Calculated properties

Compound, Symmetry, Theory, Result
PtAg2CuAl4 intermetallic, P3m1, LDA, unit cell volume 122.6 Å³; number of formula units Z 1; volume per atom 15.32 Å³
TiMo3B4, Amm2, r2SCAN, conventional cell volume (Z = 2) 164.2 Å³